- ZrNb2Ga4 (I4/mmm): r²SCAN (remark: metallic, and in good metals electrons carry most of the heat) K/μ 1.67, P-wave velocity V$_P$ 5.79 km s⁻¹, S-wave velocity V$_S$ 3.34 km s⁻¹, average speed of sound 3.71 km s⁻¹, Debye characteristic temperature 429 K, minimum phonon thermal conductivity 1.0 W/m·K
- C$_8$H$_4$MnO$_4$ (No. 13): r2SCAN+rVV10 K/μ 1.69, P-wave velocity V$_P$ 4.32 km s⁻¹, S-wave velocity V$_S$ 2.48 km s⁻¹, average speed of sound 2.76 km s⁻¹, Debye characteristic temperature 379 K, minimum phonon thermal conductivity 1.1 W/m·K
- La3(TeO6)(BO3) (P63): r²SCAN K/μ 2.34, P-wave velocity V$_P$ 5.46 km s⁻¹, S-wave velocity V$_S$ 2.85 km s⁻¹, average speed of sound 3.19 km s⁻¹, Debye characteristic temperature 394 K, minimum phonon thermal conductivity 1.1 W/m·K
- Na2SiO2(OH)2·4H2O (P-1): r2SCAN+rVV10 K/μ 3.01, P-wave velocity V$_P$ 5.56 km s⁻¹, S-wave velocity V$_S$ 2.67 km s⁻¹, average speed of sound 3.00 km s⁻¹, Debye characteristic temperature 427 K, minimum phonon thermal conductivity 1.4 W/m·K